With DD-r2SCANH with spin-orbit coupling, we obtain for KNaZnO2 in C2/m a smallest vertical gap relative to the band gap Eg, both from DD-r2SCANH of 0.00 eV.
Measurements on unstrained SiO2 (phase not stated) find a band gap of 9.0 eV (indirect). With HSE06, we obtain for orthorhombic tridymite (silicon dioxide) in C2221 (+2% biaxial strain in (001), no Poisson relaxation) a calculated VBM–CBM gap of 7.22 eV.
With r2SCAN+rVV10, we obtain for SnZn5La2 in Cmcm a net magnetic moment μ of 0.00 μB/atom.
Calculations on Zn2STe in R3m (-1.5% uniaxial deformation along [0001]) with LDA yield a mean atomic volume of 23.1 A^3/atom.